Computed values

## Ti8Tc3Ni5 (Pm-3m, #221)
DFT (r2SCAN) results
volume of the conventional unit cell: 222.6 Å³
number of formula units Z: 1
volume per atom: 13.91 Å³

## HfTaCSb (P-6m2, #187)
optB86b-vdW results
cell volume V: 131.8 Å³
number of atoms in the cell: 8

## Sr7Mg (P-6m2, #187)
DFT (LDA) results
conventional cell volume: 342.7 Å³
number of atoms in the cell: 8

## Ag4Al (R-3m, #166)
DFT-PBEsol results
unit cell volume (hexagonal axes): 246.4 Å³
number of formula units Z: 3